Be2B2O5 [C2] was studied in r2SCAN, where its unit cell volume (Z = 4) equals 246.6 Å³.
NbMoN2 [P6_3/mmc] was studied in RPBE, where its unit cell volume equals 85.46 Å³ and its number of formula units Z equals 2.
baddeleyite-type HfO2 was studied in PET-OMat-S+D3(BJ) (machine-learned potential), where its unit cell volume (Z = 4) equals 137.8 Å³.
Within PET-MAD-S 1.6 (machine-learned potential), ZnLaPtAu [R3m] is found to have a unit cell volume (hexagonal axes) of 256.2 Å³, a number of formula units Z of 3 and a volume per atom of 21.35 Å³.
LaPdRh3Hg [R3m] was studied in revTPSS, where its unit cell volume (hexagonal axes) equals 317.8 Å³ and its number of atoms in the cell equals 18.
Within r2SCAN, face-centered cubic Pt is found to have a unit cell volume (4 atoms) of 61.15 Å³.
Within SevenNet-0 (machine-learned potential), CrMoN2 [Pmm2] is found to have a unit cell volume (4 atoms) of 37.77 Å³.
MgCuAgZn6 [Cm] was studied in SevenNet-l3i5 (machine-learned potential), where its unit cell volume (Z = 2) equals 275.6 Å³.